DFT results

## MnNi2Al (P4/mmm)
DFT-LDA results
unit cell volume (Z = 1): 44.98 Å³
volume per atom: 11.24 Å³

## Ag3TaS4 (P-43m)
r2SCAN+rVV10 results
volume of the conventional unit cell (8 atoms): 217.7 Å³

## As1 Cu1 Ga2 S2 (I-4m2)
r2SCAN meta-GGA results
unit cell volume: 239.6 Å³
number of formula units Z: 2

## Al1 C1 Ta1 Ti1 (P6_3mc)
DFT (PBE) results
unit cell volume: 113.4 Å³
number of formula units Z: 2

## Ru3IrO8 (C2/m)
GFN1-xTB (tight binding) results
cell volume V (Z = 2): 258.9 Å³
volume per atom: 10.79 Å³

## Cd1 Cl5 Li1 Tl2 (Cmc2_1)
r2SCAN+rVV10 results
unit cell volume: 932.4 Å³
number of formula units Z: 4
volume per atom: 25.90 Å³

## Au1 Ni2 Sn1 (F-43m)
revPBE results
unit cell volume (16 atoms): 249.1 Å³
volume per atom: 15.57 Å³

## Be2 Cd2 Hg1 Se5 (P3m1)
PET-MAD-S 1.6 (machine-learned potential) results
cell volume V: 482.8 Å³
number of formula units Z: 2

## Ir1 O4 Rh1 (Cmmm)
r2SCAN meta-GGA results
volume of the unit cell: 126.0 Å³
number of formula units Z: 2
volume per atom: 10.50 Å³

## LaPtAuPb2 (P4/nmm)
PET-MAD-S 1.6 (machine-learned potential) results
cell volume V (Z = 2): 252.2 Å³
volume per atom: 25.22 Å³

## AlGa3N4 (P-43m)
PET-OMat-S (machine-learned potential) results
unit cell volume: 91.75 Å³
number of formula units Z: 1

## Ge2 O6 Pd1 (P-31m)
r2SCAN meta-GGA results
unit cell volume: 86.94 Å³
number of atoms in the cell: 9

## Hf2 Hg1 O6 Sr1 (R32)
DFT (PBE) results
cell volume V (hexagonal axes): 411.6 Å³
number of atoms in the cell: 30
volume per atom: 13.72 Å³

## Si1 Sr1 Zn3 (I4mm)
PBEsol+D3(BJ) results
unit cell volume (Z = 2): 179.7 Å³

## Ba1 Ni1 O4 Y1 (C2/m)
r2SCAN+U results
cell volume (Z = 8): 749.3 Å³
volume per atom: 13.38 Å³

## Cl2 Ga1 I1 (C2/m)
rVV10 results
unit-cell volume (16 atoms): 533.2 Å³

## Cu1 Li3 Nb4 O8 (P6_3/mmc)
r2SCAN+rVV10 results
unit cell volume: 311.4 Å³
number of atoms in the cell: 32
volume per atom: 9.730 Å³

## B2 FeRh (Pm-3m)
PET-OMat-S (machine-learned potential) results
volume of the conventional unit cell: 27.08 Å³
number of formula units Z: 1
volume per atom: 13.54 Å³

## Mg1 Na2 Sb2 Zn1 (P-4m2)
PET-OMAD-S (machine-learned potential) results
volume of the unit cell: 156.1 Å³
number of formula units Z: 1

## Bi2 Nb1 Sb1 (C2/m)
r2SCAN+rVV10 results
unit cell volume (Z = 4): 429.6 Å³

## Ru1 Ta1 Ti2 (P4/mmm)
DFT (PBEsol) results
volume of the conventional unit cell (Z = 1): 62.13 Å³

## cubic KCdF3 (Pm-3m)
DFT (PBEsol) results
unit cell volume: 84.69 Å³
number of atoms in the cell: 5

## GaAl2N3 (P-3m1)
vdW-DF2 results
cell volume (Z = 2): 114.0 Å³

## Co1 Mn2 Si1 (Pmmm)
r2SCAN meta-GGA results
cell volume: 47.32 Å³
number of formula units Z: 1
volume per atom: 11.83 Å³